With r2SCAN+rVV10, we obtain for the (0001) surface of PbLu6Bi9Te24 in R3m a surface energy of 0.16 J/m2.
With r2SCAN, we obtain for the (010) surface of monoclinic Dy2ZnTiO6 in Pm, monoclinic a surface energy of 1.25 J/m2.
Calculations on the (0001) surface of La5Sb3 in P63/mcm with r2SCAN yield a surface energy of 0.76 J/m2.
Calculations on the (100) surface of Sc3Ru2Sn in P4/mmm (ending in half a plane of Sc over Ru2Sn) with r2SCAN yield a surface energy of 1.64 J/m2.
Calculations on the (110) surface of antiperovskite Sc3InN with r2SCAN yield a surface energy of 1.86 J/m2.
Calculations on the (100) surface of triclinic CeHf7O16 in P1, triclinic with r2SCAN+rVV10 yield a surface energy of 1.54 J/m2.
Calculations on the (110) surface of cubic trivanadium silicide with r2SCAN yield a surface energy of 2.65 J/m2.
Calculations on the (201) surface of Cs2ScInSn3 in Pnma with r2SCAN yield a surface energy of 0.12 J/m2.
Calculations on the (010) surface of monoclinic MnNbO4 in C2/m, monoclinic (outermost layer MnNbO4, subsurface MnNbO4) with r2SCAN+U yield a surface energy of 0.87 J/m2.
Calculations on the (10-1) surface of monoclinic SrBi2O4 in C2/c, monoclinic with r2SCAN+rVV10 yield a surface energy of 0.38 J/m2.
With r2SCAN, we obtain for the (100) surface of CaPd2GaGe in P4/nmm (4.2 Å film) a surface energy of 1.02 J/m2.
Calculations on the (01-15) surface of CaCu2Al in R-3m with r2SCAN yield a surface energy of 1.07 J/m2.